With r²SCAN, we obtain for NNiSr₈ (P-3m1) a unit cell volume of 836.2 Å³ and a number of formula units Z of 2. Calculations on InO₈V₂Y (I-4) with GGA-PBE yield a unit-cell volume of 283.9 Å³ and a number of formula units Z of 2. With GGA-PBEsol, we obtain for C₃Ga₂Ge₄Ti₄V₂ (C2/c) a unit cell volume (Z = 4) of 819.0 Å³. Calculations on antifluorite dimagnesium stannide (Fm-3m) with GGA-PBEsol yield a volume of the unit cell (12 atoms) of 308.9 Å³. Calculations on AgSc₄Zn (P4/mmm) with PET-MAD-S 1.6 (machine-learned potential) yield a unit cell volume of 128.4 Å³ and a number of formula units Z of 1. With GGA-PBEsol, we obtain for CGe₃Si₅Sn₃ (Cm) a unit cell volume (24 atoms) of 528.5 Å³ and a volume per atom of 22.02 Å³. Calculations on AuBr₂Cs (P4/nmm) with PET-OMAD-S (machine-learned potential) yield a volume of the conventional unit cell of 265.6 Å³ and a number of atoms in the cell of 8. Calculations on AgAlGaKO₄ (Pc) with r²SCAN yield a volume of the unit cell (Z = 2) of 223.0 Å³. Calculations on Hf₃NRe₃ (Fd-3m) with r²SCAN yield a unit cell volume (112 atoms) of 1788 Å³. With GGA-PBEsol, we obtain for MoTi₄ (I4/m) a unit cell volume of 162.2 Å³, a number of atoms in the cell of 10 and a volume per atom of 16.22 Å³. With r²SCAN, we obtain for Pt₂Sb₂Sr (I4/mmm) a volume of the conventional unit cell (10 atoms) of 241.5 Å³ and a volume per atom of 24.15 Å³. Calculations on double perovskite tricalcium tungstate with r2SCAN+rVV10 yield a volume of the unit cell of 254.2 Å³ and a number of formula units Z of 2.